| Crystal | Space group | Case | Functional | Remark | Result |
|---|---|---|---|---|---|
| strontium aluminum oxide SrAl4O7 | C2/c, no. 15 | (111) face | band alignment in G0W0 (on r2SCAN's bands) | about 1.5 eV more on a face of like energy | surface G₀W₀ ionisation potential (IP) 8.05 eV; depth of the G0W0 conduction band minimum below the vacuum level at the most stable surface 1.05 eV |
| GeTe2 | Fdd2 | (110) surface, against: water | band alignment in G0W0 (on r2SCAN's bands) | from the mean of two unlike faces | surface G₀W₀ ionisation potential (IP) 6.04 eV; surface electron affinity from one-shot GW 4.57 eV; conduction-band margin for H₂ generation at pH 7 from one-shot GW -0.54 eV; G0W0 driving force for oxygen evolution at pH 7 0.79 eV; minimum band-edge margin for straddling the water redox potentials at neutral pH at the G₀W₀ level -0.54 eV |
| AlGeSbO6 | P42nm | (110) surface | band alignment in G0W0 (on r2SCAN's bands) | - | surface G₀W₀ ionisation potential (IP) 9.85 eV; depth of the G0W0 conduction band minimum below the vacuum level at the most stable surface 5.06 eV |